According to r2SCAN+rVV10, orthorhombic C₃H₁₀Mn₂N₂Se₂ (space group Cmc2₁, #36) has an average electron effective mass of 2.70 m₀. According to DFT-r2SCAN, orthorhombic MgGe₂Se₃ (space group Immm, #71) has an average electron effective mass of 0.15 m₀. According to WC, monoclinic barium scandium lithium telluride (BaScLiTe₃) (space group P2₁/m, #11) has an average electron effective mass of 0.53 m₀. According to DFT-r2SCAN, orthorhombic copper osmium fluoride (CuOsF₇) (space group Imma, #74) has an average electron effective mass of 7.20 m₀. According to DFT-r2SCAN, monoclinic Ca₂LaScCu₂Se₆ (space group Pm, #6) (superlattice, 1/1 stacking) (remark: doubtful) has an average electron effective mass of 0.57 m₀. According to DFT-HSE06, orthorhombic Sr₂BiPO₆ (space group Cmc2₁, #36) has an average electron effective mass of 0.90 m₀. At the r2SCAN+rVV10 level, monoclinic C₆H₁₀N₈O₁₂Sr (space group C2/c, #15) shows an average electron effective mass of 13.00 m₀. At the r2SCAN+rVV10 level, monoclinic C₄H₃N₅O₃ (space group P2₁/c, #14) shows an average electron effective mass of 8.40 m₀. According to r2SCAN+rVV10, monoclinic rubidium neodymium yttrium selenide (Rb₂NdYSe₄) (space group P2/m, #10) has an average electron effective mass of 0.56 m₀. At the r2SCAN+U+rVV10 level, triclinic RbMnSeCl₆ (space group P1, #1) shows an average electron effective mass of 4.20 m₀. At the DFT-r2SCAN level, tetragonal TlK₄CuO₂S (space group P4/mmm, #123) shows an average electron effective mass of 0.50 m₀. According to r2SCAN+rVV10, orthorhombic cesium arsenide (Cs₂As₃) (space group Fmmm, #69) has an average electron effective mass of 0.77 m₀.